Simulation summary

## Zr₂Fe₂Zn [Immm]
r²SCAN results
mean spins within spheres (Fe): 2.04 μB

## melt-quenched amorphous Ni₇₈B₂₂
r²SCAN results
remark: a learned potential made the glass
density: 8.390 g/cm³
mean coordination: 11.9
mean bond length: 2.365 Å
formation energy: -0.0752 eV/atom

## InVO4 [Cmcm], interstitial V
r2SCAN with HSE06 band edges results
transition level above valence band (+5/+4): 0.93 eV
transition level below conduction band (+5/+4): 3.78 eV
transition level above valence band (+4/+2): 2.12 eV
transition level below conduction band (+4/+2): 2.59 eV
transition level above valence band (+2/+1): 2.56 eV
transition level below conduction band (+2/+1): 2.15 eV

## SrHCl [P4/nmm], electrons
r2SCAN + SOC results
Seebeck coefficient at 900 K (doping 1e+18 per cm³): -563 μV/K
Seebeck coefficient at 900 K (doping 1e+19 per cm³): -366 μV/K
Seebeck coefficient at 900 K (doping 1e+20 per cm³): -180 μV/K

## Ba3LaTa2O9 [P-3m1]
r²SCAN results
field gradient Vzz (La): -14.6 ×10²¹ V/m²
field gradient's asymmetry (La): 0.00
quadrupole coupling size (La): 72.6 MHz
highest NQR line (La): 15.5 MHz
field gradient Vzz (Ta): 3.60 ×10²¹ V/m²
field gradient's asymmetry (Ta): 0.00

## BaAl₂Ge₂O₈ [P3̄]
GGA-PBEsol results
shear modulus (Hill average): 30.82 GPa
Young's modulus (Hill average): 82.21 GPa
elastic constant C11: 142.6 GPa
elastic constant C12: 72.20 GPa
elastic constant C13: 53.23 GPa

## ZrPtS3Te [P3m1], As substituting for S (site 3 of 3), 3.7% As
rVV10 results
density of states within about 0.4 eV of the Fermi level: 0.315 states/eV per atom

## Sc₉Zr₄Al₁₁ [Cmmm]
r²SCAN results
field gradient Vzz (Zr): -2.79 ×10²¹ V/m²
field gradient's asymmetry (Zr): 0.70
quadrupole coupling size (Zr): 11.9 MHz
highest NQR line (Zr): 3.29 MHz